{"compound": "triclinic K4ZnSeS2", "space_group": "No. 2", "method": "r2SCAN, at 300 K with vibrations", "equilibrium volume at 300 K (r2SCAN + phonons) [Å³/atom]": 29.80}
{"compound": "orthorhombic UFeAl2", "space_group": "No. 63", "method": "r2SCAN, at 300 K with vibrations", "equilibrium volume at 300 K (r2SCAN + phonons) [Å³/atom]": 17.20}